DFT results

potassium beryllium phosphide (KBeP) (space group P6$_{3}$/mmc) was studied in r2SCAN+rVV10, where its net spin moment equals 0.0 μB/atom.